First-principles data

Q: What does HSE06 + SOC give for hole-type charge carriers in Ca2Sb in I4/mmm, No. 139?
A: The thermoelectric power at 300 K and a carrier density of 1e+18 cm⁻³ is 611 μV/K, the thermoelectric power at 300 K and a carrier density of 1e+19 cm⁻³ is 414 μV/K, the thermoelectric power at 300 K and a carrier density of 1e+20 cm⁻³ is 225 μV/K and the thermoelectric power at 300 K and a carrier density of 1e+21 cm⁻³ is 76 μV/K.